Simulation summary

compound	symmetry	theory	Ba 5p orbital occupancy per atom	band center ε_5p − E_VBM of occupied Ba states [eV]	In 5s orbital occupancy per atom	band center ε_5s − E_VBM of occupied In states [eV]	In 5p orbital occupancy per atom	Cl 3p orbital occupancy per atom
BaSrIn2Cl6	#146	r2SCAN+rVV10	6.0	-11.99	1.9	-2.12	0.9	5.7